r2SCAN+rVV10 predicts that the copper palladium telluride CuPd5Te8 in F-43m, cubic has a mean Bader basin volume (Cu) of 17.2 Å³, a mean Bader basin volume (Pd) of 19.1 Å³ and a mean Bader basin volume (Te) of 29.4 Å³.
r2SCAN+rVV10 gives C16H22Br6F2N2Sn in P-1, triclinic a mean Bader basin volume (N) of 10.0 Å³, a mean Bader basin volume (H) of 5.8 Å³, a mean Bader basin volume (Sn) of 14.5 Å³, a mean Bader basin volume (C) of 10.0 Å³, a mean Bader basin volume (Br) of 38.4 Å³ and a mean Bader basin volume (F) of 16.3 Å³.